rhombohedral Ti₃TaC₂N₂(11-20) slab in R-3m, 4.6 Å thick by rev-vdW-DF2 → work function 4.05 eV
monoclinic Au₃In₂Bi₂(001) slab in C2/m, 11.5 Å thick by HSE12s → work function 3.98 eV